{"compound": "AlN (aluminum nitride)", "system": "(Be_Al–V_Al) defect complex", "method": "PBE0", "remark": "Be_Al–v_Al can rearrange into a lower defect; v_Al can rearrange into a lower defect", "association energy (positive = bound) for Be_Al (q = 0) + V_Al (q = 0) -> (Be_Al–V_Al) (q = 0) [eV]": 0.72, "association energy (positive = bound) for Be_Al (q = -1) + V_Al (q = 0) -> (Be_Al–V_Al) (q = -1) [eV]": 0.19, "association energy (positive = bound) for Be_Al (q = -1) + V_Al (q = -1) -> (Be_Al–V_Al) (q = -2) [eV]": -0.07, "association energy (positive = bound) for Be_Al (q = -1) + V_Al (q = -2) -> (Be_Al–V_Al) (q = -3) [eV]": -0.52}
{"compound": "tetragonal BiOCl(001)/cubic MgTe2(110)", "method": "r²SCAN+rVV10 with HSE06 band edges", "VBO (film − the substrate) [eV]": -2.99}
{"compound": "MoTa2TiSr2O12", "space_group": "P3", "method": "HSE06, of the electrons alone, at long wavelengths", "refractive index anisotropy (Δn)": 0.318, "optical index n": 1.934}
{"compound": "Sn3InLa12", "space_group": "P4/mmm", "method": "r2SCAN", "minimum La–Sn interatomic distance [Å]": 3.56, "first-neighbor distance r(La–La) [Å]": 3.57, "minimum La–In interatomic distance [Å]": 3.58}